Task: estimate the r2SCAN result for PtPdNb2 in Cmmm.
Answer: Nb 4d projected DOS at the Fermi level (states/eV per Nb atom) 0.90, Pd 4d projected DOS at the Fermi level (states/eV per Pd atom) 0.37 and Pt 5d projected DOS at the Fermi level (states/eV per Pt atom) 0.32

Task: estimate the r2SCAN result for AlIr2ZrLa in I-4m2.
Answer: La 5d projected DOS at the Fermi level (states/eV per La atom) 0.83, La 4f projected DOS at the Fermi level (states/eV per La atom) 0.093, Zr 4d projected DOS at the Fermi level (states/eV per Zr atom) 0.81, Ir 5d projected DOS at the Fermi level (states/eV per Ir atom) 0.38 and Al 3p projected DOS at the Fermi level (states/eV per Al atom) 0.62

Task: estimate the r2SCAN result for ZnCo6Fe5 in Immm.
Answer: Fe 3d projected DOS at the Fermi level (states/eV per Fe atom) 0.055, Co 3d projected DOS at the Fermi level (states/eV per Co atom) 0.087 and Zn 3d projected DOS at the Fermi level (states/eV per Zn atom) 0.006

Q: What does r2SCAN give for CrPd2Pt9 in P4/mmm?
A: The Cr 3d projected DOS at the Fermi level (states/eV per Cr atom) is 1.55, the Pd 4d projected DOS at the Fermi level (states/eV per Pd atom) is 1.43 and the Pt 5d projected DOS at the Fermi level (states/eV per Pt atom) is 1.46.